NH4ScAs2O7 (P21/c), S on N's site, in equilibrium with the phases into which the crystal would decompose
functional: r2SCAN with HSE06 band edges
remark: The perfect crystal gains by a distortion that a defect or a carrier set off in another calculation, so it is probably unstable at 0 K, and these numbers are for the undistorted form
defect formation energy at the valence band maximum (q = 0): 3.86 eV
defect formation energy at the valence band maximum (q = -1): 6.82 eV

Cu₂HfTe₂S (C2/m), Nb incorporated on the Hf sublattice (Nb_Hf), under the most favorable growth conditions for the defect
functional: r2SCAN with HSE06 band edges
defect formation energy at the valence band maximum (q = +1): 1.05 eV
defect formation energy at the valence band maximum (q = 0): 1.10 eV
defect formation energy at the valence band maximum (q = -1): 1.84 eV

AgBi₃O₂(PO₄)₂ (P1), Pb incorporated on the Bi sublattice (Pb_Bi), lattice site 1a (0.18 0.59 0.07), host decomposition products as atomic reservoirs
functional: r2SCAN with HSE06 band edges
remark: further charges may be stable
defect formation energy at the valence band maximum (q = 0): 1.15 eV
defect formation energy at the valence band maximum (q = -1): 2.27 eV

AgHg₂AlSe₄ (I-42m), Al vacancy defect (v_Al), under the most favorable growth conditions for the defect
functional: r2SCAN+rVV10 with HSE06 band edges
defect formation energy at the valence band maximum (q = +3): 0.71 eV
defect formation energy at the valence band maximum (q = 0): 1.67 eV
defect formation energy at the valence band maximum (q = -3): 4.05 eV

cotunnite-type calcium dihydride, La incorporated on the Ca sublattice (La_Ca), under the most favorable growth conditions for the defect
functional: r2SCAN with HSE06 band edges
remark: further charges may be stable
defect formation energy at the valence band maximum (q = +1): -2.39 eV
defect formation energy at the valence band maximum (q = -1): 4.89 eV

2H-AgCoO2 (P63/mmc), C on O's site, in the growth that favours it most
functional: r2SCAN with HSE06 band edges
defect formation energy at the valence band maximum (q = -1): 7.55 eV
defect formation energy at the valence band maximum (q = -2): 9.98 eV

BaAgScS₃ (Pnma), S vacancy defect (v_S), Wyckoff 4c, x = 0.11, y = 0.25, z = 0.86, in the chemical potential limit that most favors the defect
functional: r2SCAN with HSE06 band edges
remark: further charges may be stable
defect formation energy at the valence band maximum (q = +2): 0.75 eV
defect formation energy at the valence band maximum (q = +1): 1.30 eV
defect formation energy at the valence band maximum (q = 0): 1.66 eV

orthorhombic MgB₁₂C₂, Al incorporated on the C sublattice (Al_C), under the most favorable growth conditions for the defect
functional: r2SCAN with HSE06 band edges
defect formation energy at the valence band maximum (q = +3): 1.71 eV
defect formation energy at the valence band maximum (q = +2): 2.15 eV
defect formation energy at the valence band maximum (q = +1): 2.94 eV
defect formation energy at the valence band maximum (q = -1): 6.26 eV

α-SnSe (Pnma), Br on Se's site, in the growth that favours it most
functional: r2SCAN+rVV10 with HSE06 band edges
remark: further charges may be stable
defect formation energy at the valence band maximum (q = +1): -0.28 eV
defect formation energy at the valence band maximum (q = 0): 0.76 eV

C₁₀H₈N₆Se₂Zn (Cmce), P incorporated on the N sublattice (P_N), 16g position (0.17, 0.06, 0.15), host decomposition products as atomic reservoirs
functional: r2SCAN+rVV10 with HSE06 band edges
defect formation energy at the valence band maximum (q = 0): 2.58 eV

Sr4BiI5 (C2/m), I vacancy, site 4i at 0.33 0 0.65, in the growth that favours it most
functional: r2SCAN+rVV10 with HSE06 band edges
defect formation energy at the valence band maximum (q = +1): -0.34 eV
defect formation energy at the valence band maximum (q = 0): 0.74 eV
defect formation energy at the valence band maximum (q = -1): 2.94 eV

strontium metavanadate (C2/m), W incorporated on the vanadium sublattice (W_V), under the most favorable growth conditions for the defect
functional: r2SCAN with HSE06 band edges
remark: further charges may be stable; The perfect crystal gains by a distortion that a defect or a carrier set off in another calculation, so it is probably unstable at 0 K, and these numbers are for the undistorted form
defect formation energy at the valence band maximum (q = +1): -2.57 eV

CaBi₂HfO₆ (R3), Hf-on-Bi antisite defect (Hf_Bi), 3a site (0, 0, 0.22), most favorable growth conditions for the defect
functional: r2SCAN with HSE06 band edges
remark: further charges may be stable
defect formation energy at the valence band maximum (q = +1): -1.68 eV

Ti2SnO6 (P-31m), Er on Sn's site, in the growth that favours it most
functional: r2SCAN with HSE06 band edges
remark: further charges may be stable
defect formation energy at the valence band maximum (q = -1): 2.19 eV

Sr₂BiScO₆ (P2₁/c), Li incorporated on the Sr sublattice (Li_Sr), under the most favorable growth conditions for the defect
functional: r2SCAN with HSE06 band edges
remark: further charges may be stable
defect formation energy at the valence band maximum (q = +2): 1.16 eV
defect formation energy at the valence band maximum (q = +1): 1.96 eV
defect formation energy at the valence band maximum (q = -1): 3.67 eV

MgCd7Te8 (F-43m), Li on Cd's site, site 24g at 0.0 0.25 0.25, in the growth that favours it most
functional: r2SCAN+rVV10 with HSE06 band edges
defect formation energy at the valence band maximum (q = +1): 1.26 eV
defect formation energy at the valence band maximum (q = 0): 1.01 eV
defect formation energy at the valence band maximum (q = -1): 1.10 eV

SrAu₂O₄ (I4₁/a), Li incorporated on the Sr sublattice (Li_Sr), μi fixed by the host's decomposition phases
functional: r2SCAN with HSE06 band edges
remark: further charges may be stable
defect formation energy at the valence band maximum (q = 0): 3.39 eV
defect formation energy at the valence band maximum (q = -1): 4.03 eV

BaAl4S7 (Pmn21), interstitial Al, in the growth that favours it most
functional: r2SCAN with HSE06 band edges
remark: further charges may be stable
defect formation energy at the valence band maximum (q = +3): -3.82 eV
defect formation energy at the valence band maximum (q = +2): -2.64 eV
defect formation energy at the valence band maximum (q = +1): -0.45 eV

Sr₂TaN₃ (C2/c), Ti incorporated on the Ta sublattice (Ti_Ta), under the most favorable growth conditions for the defect
functional: r2SCAN with HSE06 band edges
defect formation energy at the valence band maximum (q = +3): -0.22 eV
defect formation energy at the valence band maximum (q = +2): 0.14 eV
defect formation energy at the valence band maximum (q = 0): 1.36 eV
defect formation energy at the valence band maximum (q = -1): 2.11 eV

Ca₄Nb₂O₉ (P2₁/c), interstitial Ca (Caᵢ), under the most favorable growth conditions for the defect
functional: r2SCAN with HSE06 band edges
remark: further charges may be stable
defect formation energy at the valence band maximum (q = +2): -3.60 eV

AgInTeS (Cc), In-on-Ag antisite defect (In_Ag), under the most favorable growth conditions for the defect
functional: r2SCAN+rVV10 with HSE06 band edges
remark: further charges may be stable
defect formation energy at the valence band maximum (q = +2): -0.50 eV
defect formation energy at the valence band maximum (q = 0): 1.37 eV

Ba₂ZnO₃ (C2/c), O vacancy defect (v_O), at (0, 0.0, 0.25), Wyckoff 4e, for the growth condition that minimizes the defect's E_f
functional: r2SCAN with HSE06 band edges
remark: further charges may be stable
defect formation energy at the valence band maximum (q = +2): -3.44 eV
defect formation energy at the valence band maximum (q = +1): -1.25 eV
defect formation energy at the valence band maximum (q = 0): 1.13 eV

GaAl2N3 (Cc), Ga on Al's site, site 4a at 0 0.25 0.5, in the growth that favours it most
functional: r2SCAN with HSE06 band edges
defect formation energy at the valence band maximum (q = 0): 0.05 eV

delafossite copper aluminum dioxide (R-3m), Mn incorporated on the Cu sublattice (Mn_Cu), under the most favorable growth conditions for the defect
functional: r2SCAN with HSE06 band edges
defect formation energy at the valence band maximum (q = 0): 2.25 eV
defect formation energy at the valence band maximum (q = -1): 5.48 eV

monoclinic ZrO2 (P21/c), Ge on Zr's site, in the growth that favours it most
functional: r2SCAN with HSE06 band edges
remark: further charges may be stable
defect formation energy at the valence band maximum (q = +2): -0.20 eV
defect formation energy at the valence band maximum (q = 0): 1.45 eV
defect formation energy at the valence band maximum (q = -1): 5.42 eV
defect formation energy at the valence band maximum (q = -2): 8.92 eV

Cu₂HgSiTe₂S₂ (C2), Fe incorporated on the Cu sublattice (Fe_Cu), under the most favorable growth conditions for the defect
functional: r2SCAN with HSE06 band edges
defect formation energy at the valence band maximum (q = +2): 0.25 eV
defect formation energy at the valence band maximum (q = +1): 0.12 eV
defect formation energy at the valence band maximum (q = 0): 0.95 eV

Pb₂(BO₃)Br (P321), F incorporated on the O sublattice (F_O), under the most favorable growth conditions for the defect
functional: r2SCAN with HSE06 band edges
remark: further charges may be stable
defect formation energy at the valence band maximum (q = +1): -1.25 eV
defect formation energy at the valence band maximum (q = 0): 2.18 eV
defect formation energy at the valence band maximum (q = -1): 5.47 eV

PtP2S6 (C2), O on S's site, site 4c at 0.24 -0.0 0.76, in the growth that favours it most
functional: r2SCAN+rVV10 with HSE06 band edges
defect formation energy at the valence band maximum (q = 0): 1.12 eV
defect formation energy at the valence band maximum (q = -1): 2.61 eV

Ga₇AlAs₈ (F-43m), Si incorporated on the Al sublattice (Si_Al), under the most favorable growth conditions for the defect
functional: r2SCAN with HSE06 band edges
remark: further charges may be stable
defect formation energy at the valence band maximum (q = +1): -0.40 eV
defect formation energy at the valence band maximum (q = 0): 1.05 eV
defect formation energy at the valence band maximum (q = -1): 3.23 eV

LaPS (Pnma), H interstitial (Hᵢ), under the most favorable growth conditions for the defect
functional: r2SCAN with HSE06 band edges
remark: further charges may be stable
defect formation energy at the valence band maximum (q = +1): 0.73 eV
defect formation energy at the valence band maximum (q = -1): 2.37 eV

Cu₂CdGeTe₂S₂ (C2), N incorporated on the S sublattice (N_S), under the most favorable growth conditions for the defect
functional: r2SCAN with HSE06 band edges
defect formation energy at the valence band maximum (q = 0): 3.05 eV
defect formation energy at the valence band maximum (q = -1): 3.09 eV

rutile titanium(IV) oxide (P4₂/mnm), H interstitial (Hᵢ), under the most favorable growth conditions for the defect
functional: r2SCAN with HSE06 band edges
remark: further charges may be stable
defect formation energy at the valence band maximum (q = +1): -1.84 eV
defect formation energy at the valence band maximum (q = 0): 1.38 eV